[DFT (r2SCAN)] BaCaSn2 in Cmcm: CIELAB lightness L* = 75, CIELAB red-green coordinate a* = -2, b* coordinate in CIELAB colour space = -1, colour coordinate C* (CIELAB) = 2